Within r2SCAN+rVV10 shifted to the HSE06 gap, SnPdS₃ [C2/m] is found to have a calculated absorption threshold measured from the band-gap energy of 0.46 eV, a direct optical absorption onset E_onset at 10 μm⁻¹ of 2.85 eV, a direct-transition absorption coefficient α(589 nm) of 0.00 per μm and an ideal solar cell efficiency for a 0.5 μm thick absorber with direct absorption only of 10.8 %. Bi₂BeFr₄ [R3̄m] was studied in r2SCAN+rVV10 shifted to the HSE06 gap, where its calculated absorption threshold measured from the band-gap energy equals 0.89 eV, its direct optical absorption onset E_onset at 10 μm⁻¹ equals 2.09 eV, its direct-transition absorption coefficient α(589 nm) equals 11 per μm and its ideal solar cell efficiency for a 0.5 μm thick absorber with direct absorption only equals 11.1 %. ZnTiSbP₃O₁₂ [R3c] was studied in r2SCAN shifted to the HSE06 gap, where its calculated absorption threshold measured from the band-gap energy equals 0.04 eV, its direct optical absorption onset E_onset at 10 μm⁻¹ equals 2.48 eV, its direct-transition absorption coefficient α(589 nm) equals 0.00 per μm and its ideal solar cell efficiency for a 0.5 μm thick absorber with direct absorption only equals 11.7 %. Within r2SCAN shifted to the HSE06 gap, orthorhombic MnCu₂GeSe₄ is found to have a calculated absorption threshold measured from the band-gap energy of 0.07 eV, a direct optical absorption onset E_onset at 10 μm⁻¹ of 1.91 eV, a direct-transition absorption coefficient α(589 nm) of 11 per μm and an ideal solar cell efficiency for a 0.5 μm thick absorber with direct absorption only of 31.6 %. Within r2SCAN shifted to the HSE06 gap, SrSbO3 [P21/c] is found to have a calculated absorption threshold measured from the band-gap energy of 0.86 eV, a direct optical absorption onset E_onset at 10 μm⁻¹ of 2.93 eV, a direct-transition absorption coefficient α(589 nm) of 0.00 per μm and an ideal solar cell efficiency for a 0.5 μm thick absorber with direct absorption only of 4.0 %. Bi₂SnBa₅ [Pnma] was studied in r2SCAN shifted to the HSE06 gap + SOC, where its calculated absorption threshold measured from the band-gap energy equals 0.11 eV, its direct optical absorption onset E_onset at 10 μm⁻¹ equals 1.08 eV, its direct-transition absorption coefficient α(589 nm) equals 42 per μm and its ideal solar cell efficiency for a 0.5 μm thick absorber with direct absorption only equals 15.5 %. NpSc₃Tl₄Se₈ [R3̄m] was studied in r2SCAN+rVV10 shifted to the HSE06 gap, where its calculated absorption threshold measured from the band-gap energy equals 0.04 eV, its direct optical absorption onset E_onset at 10 μm⁻¹ equals 1.80 eV, its direct-transition absorption coefficient α(589 nm) equals 7.3 per μm and its ideal solar cell efficiency for a 0.5 μm thick absorber with direct absorption only equals 31.2 %. Within r2SCAN+U shifted to the HSE06 gap, FeP4O12 [Pnma] is found to have a calculated absorption threshold measured from the band-gap energy of 0.18 eV, a direct optical absorption onset E_onset at 10 μm⁻¹ of 3.37 eV, a direct-transition absorption coefficient α(589 nm) of 0.00 per μm and an ideal solar cell efficiency for a 0.5 μm thick absorber with direct absorption only of 6.5 %. Within r2SCAN shifted to the HSE06 gap, PaNiLiSe₃ [P2₁/m] is found to have a calculated absorption threshold measured from the band-gap energy of 0.05 eV, a direct optical absorption onset E_onset at 10 μm⁻¹ of 0.99 eV, a direct-transition absorption coefficient α(589 nm) of 40 per μm and an ideal solar cell efficiency for a 0.5 μm thick absorber with direct absorption only of 26.0 %. Within r2SCAN shifted to the HSE06 gap + SOC, InNaTe [Cmcm] is found to have a calculated absorption threshold measured from the band-gap energy of 0.09 eV and an ideal solar cell efficiency for a 0.5 μm thick absorber with direct absorption only of 6.3 %. BiBaLiS₃ [P2₁/m] was studied in r2SCAN shifted to the HSE06 gap + SOC, where its calculated absorption threshold measured from the band-gap energy equals 0.06 eV, its direct optical absorption onset E_onset at 10 μm⁻¹ equals 2.44 eV, its direct-transition absorption coefficient α(589 nm) equals 2.5 per μm and its ideal solar cell efficiency for a 0.5 μm thick absorber with direct absorption only equals 22.5 %. Within r2SCAN shifted to the HSE06 gap, double perovskite IrLa₂LiO₆ is found to have a calculated absorption threshold measured from the band-gap energy of 0.06 eV, a direct optical absorption onset E_onset at 10 μm⁻¹ of 1.70 eV, a direct-transition absorption coefficient α(589 nm) of 20 per μm and an ideal solar cell efficiency for a 0.5 μm thick absorber with direct absorption only of 26.0 %.